Simulation summary

Task: estimate the r²SCAN+rVV10 result for AgMn2GaTe4 (space group C2).
Answer: unit cell volume (Z = 2) 456.8 Å³

Task: estimate the HSE06 result for γ′-Ni3Ga (remark: doubtful).
Answer: unit cell volume (Z = 1) 45.18 Å³

Q: What does PBE give for K2Se3 (space group Cmc2_1)?
A: The unit cell volume (20 atoms) is 638.8 Å³.

Task: estimate the PBE result for InGa2As3 (space group Imm2).
Answer: unit cell volume 306.7 Å³, number of atoms in the cell 12 and volume per atom 25.56 Å³